Simulation summary

| Compound | Space group | Case | Theory | Volume [Å³ per atom] |
|---|---|---|---|---|
| Ag2ZnSiS4 | C2, #5 | - | HSE06 hybrid DFT | 21.1 |
| NaCaHoH6 | P-6, #174 | - | r2SCAN meta-GGA | 11.2 |
| gallium antimonate | F-43m, #216 | - | MACE-MPA-0 (machine-learned potential) | 26.3 |
| Cs2PdH4 | P42/mnm | +3.6% uniaxial strain along [001] | DFT-LDA | 22.1 |
| Pb0.756Ca0.244Se | Fm-3m | random alloy | r2SCAN+rVV10 | 28.3 |
| WPd2 | Immm | - | PET-MAD-S 1.6 (machine-learned potential) | 14.9 |
| Tl3PbCd2F9 | P-3m1 | - | r2SCAN meta-GGA | 18.8 |
| NaLi2AlF6 | R-3 | - | r2SCAN meta-GGA | 10.4 |
| HfZr4C4P | I4/mmm, #139 | - | SevenNet-l3i5 (machine-learned potential) | 14.2 |
| In3Ga2AsSb4 | R3m | -1.5% uniaxial strain along [0001] | r2SCAN meta-GGA | 31.1 |
| Lu1.25Gd0.75O3 | Ia-3 | random alloy | r2SCAN meta-GGA | 14.6 |
| Y4O4I3Br | Cm, #8 | - | MACE-MPA-0+D3(BJ) (machine-learned potential) | 23.0 |